Simulation summary

When Zn2GeSe4 (I-42m, #121) is calculated with r2SCAN meta-GGA (remark: signs depend on the cell's orientation), the clamped-ion electro-optic coefficient r41 is 3.71 pm/V and the clamped-ion electro-optic coefficient r63 is 3.91 pm/V.

We ran r2SCAN meta-GGA on MgBe2S3 (Cc, #9) (remark: signs depend on the cell's orientation) and found that its clamped-ion electro-optic coefficient r33 is 0.36 pm/V, its clamped-ion electro-optic coefficient r11 is -0.37 pm/V, its clamped-ion electro-optic coefficient r21 is 0.35 pm/V, its clamped-ion electro-optic coefficient r62 is 0.35 pm/V, its clamped-ion electro-optic coefficient r42 is -0.26 pm/V and its clamped-ion electro-optic coefficient r51 is -0.26 pm/V.

When MgGaAlSe4 (I-4, #82) is calculated with r2SCAN and r2SCAN+rVV10 (remark: signs depend on the cell's orientation), the clamped-ion electro-optic coefficient r41 is -2.28 pm/V, the clamped-ion electro-optic coefficient r63 is -2.37 pm/V, the clamped-ion electro-optic coefficient r13 is 0.26 pm/V and the clamped-ion electro-optic coefficient r51 is 0.25 pm/V.

When BiB2O4(OH) (P31) is calculated with r2SCAN meta-GGA (remark: signs depend on the cell's orientation), the clamped-ion electro-optic coefficient r33 is -0.52 pm/V, the clamped-ion electro-optic coefficient r13 is -0.31 pm/V, the clamped-ion electro-optic coefficient r22 is 0.74 pm/V, the clamped-ion electro-optic coefficient r51 is -0.31 pm/V, the clamped-ion electro-optic coefficient r11 is -0.33 pm/V and the clamped-ion electro-optic coefficient r41 is 0.00 pm/V.

We ran r2SCAN meta-GGA on Cu2InAlSe3S (P1, #1) (remark: signs depend on the cell's orientation) and found that its clamped-ion electro-optic coefficient r52 is -0.77 pm/V, its clamped-ion electro-optic coefficient r63 is -0.75 pm/V, its clamped-ion electro-optic coefficient r41 is -0.75 pm/V, its clamped-ion electro-optic coefficient r23 is 1.71 pm/V, its clamped-ion electro-optic coefficient r42 is 1.73 pm/V and its clamped-ion electro-optic coefficient r51 is -1.15 pm/V.

We ran r2SCAN and r2SCAN+rVV10 on Sn4Se3S (Pm, #6) (remark: signs depend on the cell's orientation) and found that its clamped-ion electro-optic coefficient r33 is 0.16 pm/V, its clamped-ion electro-optic coefficient r11 is 0.06 pm/V, its clamped-ion electro-optic coefficient r62 is 0.21 pm/V, its clamped-ion electro-optic coefficient r13 is 0.00 pm/V, its clamped-ion electro-optic coefficient r21 is 0.19 pm/V and its clamped-ion electro-optic coefficient r31 is 0.06 pm/V.

We ran r2SCAN meta-GGA on MgZn3S4 (P-43m, #215) (remark: signs depend on the cell's orientation) and found that its clamped-ion electro-optic coefficient r41 is -1.10 pm/V.

We ran r2SCAN meta-GGA on BaAg2SiSeS3 (P1) (remark: signs depend on the cell's orientation) and found that its clamped-ion electro-optic coefficient r43 is 0.71 pm/V, its clamped-ion electro-optic coefficient r53 is 0.42 pm/V, its clamped-ion electro-optic coefficient r11 is -1.18 pm/V, its clamped-ion electro-optic coefficient r22 is -0.74 pm/V, its clamped-ion electro-optic coefficient r62 is 0.34 pm/V and its clamped-ion electro-optic coefficient r32 is 0.65 pm/V.